Fe2Co3Ni3 (Pmmm, orthorhombic) / DFT-PBE (remark: another spin order may be lower) / magnetic moment: 12.16 μB per formula unit
Pd2HgSb2 (P63/mmc) / r²SCAN+rVV10 / magnetic moment: 0.00 μB/formula unit
δ-HfN / DFT-r2SCAN / magnetic moment: 0.00 μB per formula unit
LaIn3 (Pm-3m, cubic) / MS2 / magnetic moment: 0.00 μB/formula unit
HfMnSn2 (P-3m1, trigonal) / DFT-r2SCAN / net magnetisation: 3.1 μB per formula unit
Ca2CuO2F2 (I4/mmm) / DFT-r2SCAN / total spin moment: 0.00 μB per formula unit
Sr2FeNiO5 (Fmm2, orthorhombic) / PBE+U / total spin moment: 0.00 μB per formula unit
CuMnPa2O8 (P1, triclinic) / DFT-r2SCAN / total magnetic moment: 0.00 μB per formula unit
karrooite (MgTi2O5) (Cmcm) / r²SCAN+U / magnetic moment: 0.00 μB/formula unit
Gd3CuO6 (P-1, triclinic) / DFT-HSE06 / total magnetic moment: 0.00 μB per formula unit
B2 HfCo / DFT-PBE / magnetic moment per formula unit: 0.9 μB
CrMoPt6 (P-6m2, hexagonal) / optB88-vdW (remark: another spin order may be lower) / magnetic moment per formula unit: 2.86 μB
Cu2TiAl (Fm-3m) / DFT-r2SCAN / net magnetic moment: 0.00 μB/formula unit
Ga2SbP (Pna21) / r²SCAN+rVV10 / magnetic moment: 0.00 μB per formula unit
LaFe3 (P63/mmc, hexagonal) / DFT-PBE / net moment per formula unit: 5.0 μB
Bi2(SO3)(SO4)2 (Cc) / DFT-r2SCAN / net magnetisation: 0.00 μB per formula unit
Ni2AgAu (P2/m, monoclinic) / DFT (LDA) (remark: another spin order may be lower) / magnetic moment per formula unit: 0.53 μB
Ba6PdPt (P-31c) / DFT-r2SCAN / net magnetisation: 0.63 μB per formula unit
MnCoP (P-62m, hexagonal) / DFT-r2SCAN / total magnetic moment: 3.13 μB/formula unit
TiFe2In (Fm-3m, cubic) / DFT (LDA) / magnetic moment: 0.85 μB/formula unit
Co3Al (Fm-3m) / DFT-r2SCAN / total magnetic moment: 4.9 μB/formula unit
Ti4Cr9 (R-3m) / DFT-r2SCAN / total magnetic moment: 0.00 μB/formula unit
delafossite CuInO2 (R-3m, rhombohedral) / DFT-HSE06 / net moment: 0.00 μB/formula unit
GaTi2V2S8 (Imm2, orthorhombic) / DFT-r2SCAN / total spin moment per formula unit: 0.00 μB